PBEsol gives BePb₂SnTe₄ in P2/m, #10 (remark: without LO-TO splitting) a highest-frequency Γ mode without LO–TO splitting of 158 cm^-1. r2SCAN with HSE06 band edges predicts that a Sn substitutional on Bi (SnBi) in Bi₂₅GaO₃₉ in P1, #1 (Wyckoff 1a (0.25, 0.07, 0.58), at the chemical potential limit that most favors the defect) has a ΔEf(q = +1) with the Fermi energy at the VBM of -0.65 eV, a ΔEf(q = 0) with the Fermi energy at the VBM of 1.62 eV and a ΔEf(q = -1) with the Fermi energy at the VBM of 2.86 eV. r2SCAN+rVV10 gives K₂SiAs₂ in Ibam, #72 an energy above the hull (EAH) of 0.0 meV atom⁻¹, a cohesive energy of 3.14 eV atom⁻¹ and a theoretical density of 2.94 g/cm^3. PET-MAD-S 1.6 (machine-learned potential) gives monoclinic Cu₂SiS₃ a cell volume per atom of 17.4 Å³ per atom. the RPA on the bulk modulus (on r2SCAN's orbitals) predicts that filled Re3B-type V₃PN has a B0 (RPA) of 229 GPa. r2SCAN gives Mg₁₂Ga₆Sn in R3̄, #148 a DOS at EF of 0.35 per eV per atom. r2SCAN predicts that LuTa₃O₉ in Pnma, #62 (300 K) has a cutoff frequency for 50% of the phonon heat transport of 63 cm^-1 and a cutoff frequency for 90% of the phonon heat transport of 189 cm^-1. r2SCAN predicts that CaZnTeO₅ in C2/c, #15 has an energy above the hull (EAH) of 22 meV atom⁻¹, a cohesive energy of 4.40 eV atom⁻¹, a theoretical density of 5.02 g/cm^3 and a formation energy with SOC of -1.888 eV atom⁻¹.